Computed values

Ta2NiS6 (C2/m) was studied in r2SCAN+rVV10, where its E_exfol equals 21.5 meV/Å², its E_exf equals 69 meV/atom, its monolayer DOS at E_F equals 0.14 per eV per atom, its monolayer band overlap equals 0.22 eV and its monolayer work function equals 5.74 eV.